Calculated properties

According to HSE06 hybrid DFT, francium zinc hydride (FrZnH<sub>3</sub>) [P2<sub>1</sub>/c] has a calculated electronic band gap of 4.72 eV.
According to r2SCAN meta-GGA, the Sr-Zn-Sn compound Sr<sub>3</sub>ZnSn<sub>3</sub> [C2/m] has a calculated electronic band gap of 0.00 eV.
At the HSE06 hybrid DFT level, FeAt<sub>2</sub> [Ibam] shows a calculated electronic band gap of 1.83 eV.
According to HSE06 hybrid DFT, the Ti-Nb-Al compound TiNb<sub>2</sub>Al [P4<sub>2</sub>/mmc] has a calculated electronic band gap of 0.00 eV.